[PBEsol+DMFT] PtNiAl2 (P4/mmm): electronic specific heat coefficient = 3.688 mJ/(mol K²)
[PBEsol+DMFT] Rh5Ni4 (I4/mmm): electronic specific heat coefficient = 60.975 mJ/(mol K²)
[PBEsol+DMFT] Fe2LuSi2 (I4/mmm, tetragonal): electronic specific heat coefficient = 15.385 mJ/(mol K²)
[PBEsol+DMFT] AuNi(001) (P4/nmm, tetragonal), 6.9 Å thin film: electronic specific heat coefficient = 22.70 mJ/(mol K²)
[PBEsol+DMFT] TiAgGa (P4/nmm): electronic specific heat coefficient = 6.258 mJ/(mol K²)
[PBEsol+DMFT] Ni3Sb (Pm-3m): electronic specific heat coefficient = 16.104 mJ/(mol K²)
[PBEsol+DMFT] RuCaO3(11-20) (R-3c, rhombohedral), 5.5 Å thin film: electronic specific heat coefficient = 22.325 mJ/(mol K²)
[PBEsol+DMFT] Co4Ir (C2/m, monoclinic), uniaxial [100] strain of -2.4%: electronic specific heat coefficient = 49.785 mJ/(mol K²)